Simulation summary

Compound; Space group; Case; Functional; Remark; Result
CuZn2; Cmcm; -; r2SCAN meta-GGA; -; closest Cu–Zn contact distance 2.59 Å
Fe3Ru3V2; R3m; -; r2SCAN meta-GGA; -; "ρλ product along the least favorable axis 26.7 ×10⁻¹⁶ Ω m²; transport spin polarization -7 %"
Cu3Mg2; Cmce; -; r2SCAN meta-GGA; -; ρλ product along the least favorable axis 13.1 ×10⁻¹⁶ Ω m²
Ti2Ru; I4/mmm; -; DFT (PBEsol); -; average volume per atom 14.8 Å3/atom
F8RbSn2V; P-1; -; r2SCAN+U+rVV10; -; average volume per atom 16.2 Å3/atom
PdTi2Zn5; I4/mmm; -; r2SCAN meta-GGA; -; "average atomic basin volume of titanium from Bader analysis 12.2 Å3; average atomic basin volume of palladium from Bader analysis 17.9 Å3; average atomic basin volume of zinc from Bader analysis 14.9 Å3"
ordered MgSn0.5Ge0.5N2; Pmn21; Mg_Sn; r2SCAN with HSE06 band edges; -; "unpaired electron count at charge +2 0.00; unpaired electron count at charge 0 2; unpaired electron count at charge -1 1; unpaired electron count at charge -2 0.00"
CdCu2GeSTe3; Cm; -; HSE06 with spin–orbit coupling; -; "thermopower of the undoped material at 600 K assuming DOS-proportional scattering -394 μV K⁻¹; thermopower of the undoped material at 900 K assuming DOS-proportional scattering -300 μV K⁻¹"
ordered Ga0.25Al0.75N; Amm2; biaxially strained by -1.5% in the (001) plane; PET-OMAD-S (machine-learned potential); -; "direction-averaged lattice contribution to the thermal conductivity at room temperature 128.9 W/mK; average κ_L at room temperature (isotopically pure) 135.1 W/mK"
S4TaTl3; I-43m; CB electrons; HSE06 with spin–orbit coupling; -; "(PF/τ)_max (300 K, abs(S) ≥ 100 μV/K) 4.1 ×10¹⁰ W/(m K² s); (PF/τ)_max (600 K, abs(S) ≥ 100 μV/K) 17 ×10¹⁰ W/(m K² s)"
TlSb3S5; P21/c; -; r2SCAN+rVV10; -; "theoretical minimum direct band gap 1.74 eV; theoretical E_g (with SOC) 1.66 eV"
Ag2B2MnO6; R-3; calculated at 600 K; r2SCAN+U; -; "50% quantile of the κ_L-weighted phonon frequency distribution 70 1/cm; 90% quantile of the κ_L-weighted phonon frequency distribution 417 1/cm"
ilmenite-type magnesium metagermanate; -; -; r2SCAN meta-GGA; -; "vibrational free energy at 50 K 79 meV per atom; vibrational free energy at 100 K 79 meV per atom; vibrational free energy at 200 K 74 meV per atom; vibrational free energy at 298 K 63 meV per atom; vibrational free energy at 600 K -4 meV per atom; vibrational free energy at 1000 K -148 meV per atom"
cubic ScF3(110) covered by orthorhombic IrSi(010); -; -; r2SCAN+rVV10 with HSE06 band edges; this method failed a lab check: a barrier's change between two metals on one substrate; "electron injection barrier 2.60 eV; hole injection barrier 6.19 eV"
Y5S4; R-3m; -; r2SCAN meta-GGA; -; "unscreened Drude plasma frequency ħω_p 3.35 eV; lowest unscreened intraband plasma energy over electric-field directions 2.64 eV; lowest plasmon energy ħω_pl 12.97 eV; −Re(ε)/Im(ε) at a wavelength of 633 nm 1.5; solar energy absorption of an opaque layer 34 %; luminous transmittance of a 10 nm thick film 63 %"
CaP2SrZn; Cmc21; H_i, in the growth limit that most favours this defect; r2SCAN with HSE06 band edges; -; formation energy with the Fermi level at midgap 1.14 eV
Ni2PtTi3; P2/m; -; r2SCAN meta-GGA; -; C46 -3.5 GPa
As2BaZr; R3m; -; r2SCAN+rVV10; -; ρλ product along the least favorable axis 129 ×10⁻¹⁶ Ω m²
GaLiO4V; C2/m; -; r2SCAN+U; -; magnetic polarization J 0.16 T
rock salt magnesium sulfide; Fm-3m; O_S, in the growth limit that most favours this defect; r2SCAN with HSE06 band edges; -; formation energy with the Fermi level at midgap 1.46 eV
ordered Ta0.5Nb2.5Sn; P-4m2; -; r2SCAN meta-GGA; -; average volume per atom 18.6 Å3/atom
HfN2Sr; P63/mmc; -; r2SCAN meta-GGA; -; net magnetic moment μ 0.00 Bohr magnetons per atom
Ba2CaO6Pu; C2/m; -; r2SCAN+U; -; "average atomic basin volume of barium from Bader analysis 23.8 Å3; average atomic basin volume of calcium from Bader analysis 11.3 Å3; average atomic basin volume of plutonium from Bader analysis 13.4 Å3; average atomic basin volume of oxygen from Bader analysis 14.8 Å3"
MgRu6Zr5; Immm; -; r2SCAN meta-GGA; -; "modulus of rigidity 87 GPa; Young's modulus (Y) 227 GPa"